Simulation summary

| compound | space group | method | result | experiment |
|---|---|---|---|---|
| Sn₃RhV₁₂ | Pmmm | DFT (r2SCAN) | energy above hull 42 meV/atom; cohesive energy 4.61 eV/atom; states at Fermi level 0.90 per eV per atom; unenhanced Sommerfeld coefficient 34.1 mJ/(mol K²); density 7.48 g/cm³; formation energy with spin-orbit coupling -0.160 eV/atom | - |
| BaAg6Zn6 | Immm | DFT (r2SCAN) | energy above hull 46 meV/atom; cohesive energy 2.27 eV/atom; states at Fermi level 0.34 per eV per atom; unenhanced Sommerfeld coefficient 10.4 mJ/(mol K²); density 8.38 g/cm³ | - |
| Ru₅MoTi₆ | Immm | DFT (r2SCAN) | energy above hull 14 meV/atom; cohesive energy 6.15 eV/atom; states at Fermi level 0.42 per eV per atom; unenhanced Sommerfeld coefficient 11.9 mJ/(mol K²); density 8.43 g/cm³ | - |
| Sn₂AgCuCa | I4̄m2 | DFT (r2SCAN) | energy above hull 71 meV/atom; cohesive energy 3.34 eV/atom; states at Fermi level 0.34 per eV per atom; unenhanced Sommerfeld coefficient 3.95 mJ/(mol K²); density 6.47 g/cm³; formation energy with spin-orbit coupling -0.269 eV/atom | - |
| Fe₄La₃CaO₁₂ | Pm | r2SCAN+U | energy above hull 10 meV/atom; states at Fermi level 0.13 per eV per atom; unenhanced Sommerfeld coefficient 6.2 mJ/(mol K²); density 6.10 g/cm³ | - |
| Pt₃MnTi₂ | P4/mmm | DFT (r2SCAN) | energy above hull 9 meV/atom; cohesive energy 5.85 eV/atom; states at Fermi level 0.42 per eV per atom; unenhanced Sommerfeld coefficient 5.94 mJ/(mol K²); density 13.43 g/cm³; formation energy with spin-orbit coupling -0.902 eV/atom | - |
| Ti3AgZn4 | Pmmm | DFT (r2SCAN) | energy above hull 102 meV/atom; cohesive energy 2.99 eV/atom; states at Fermi level 0.57 per eV per atom; unenhanced Sommerfeld coefficient 10.80 mJ/(mol K²); density 6.88 g/cm³ | - |
| In₃Ag₂IrY₃ | P6̄2m | DFT (r2SCAN) | energy above hull 25 meV/atom; cohesive energy 4.19 eV/atom; states at Fermi level 0.70 per eV per atom; unenhanced Sommerfeld coefficient 14.94 mJ/(mol K²); density 8.30 g/cm³; formation energy with spin-orbit coupling -0.587 eV/atom | - |
| MnMg₂SrN₄ | Pmn2₁ | DFT (r2SCAN) | energy above hull 137 meV/atom; cohesive energy 4.17 eV/atom; states at Fermi level 0.09 per eV per atom; unenhanced Sommerfeld coefficient 1.68 mJ/(mol K²); density 3.79 g/cm³ | - |
| Ni₅La₂B₄ | C2/m | DFT (r2SCAN) | energy above hull 3 meV/atom; cohesive energy 5.56 eV/atom; states at Fermi level 0.42 per eV per atom; unenhanced Sommerfeld coefficient 10.9 mJ/(mol K²); density 7.34 g/cm³ | - |
| AlGa₂Ni₈ | Immm | DFT (r2SCAN) | energy above hull 106 meV/atom; cohesive energy 4.47 eV/atom; states at Fermi level 0.77 per eV per atom; unenhanced Sommerfeld coefficient 20.0 mJ/(mol K²); density 8.20 g/cm³ | - |
| pyrite-type manganese ditelluride (MnTe2) | - | r2SCAN+rVV10 | energy above hull 0.0 meV/atom; cohesive energy 3.23 eV/atom; states at Fermi level 0.05 per eV per atom; unenhanced Sommerfeld coefficient 0.36 mJ/(mol K²); density 6.28 g/cm³; formation energy with spin-orbit coupling -0.399 eV/atom | density = 6.15 g/cm³ (from lattice constant), formation enthalpy = -30 kcal/mol (298 K) |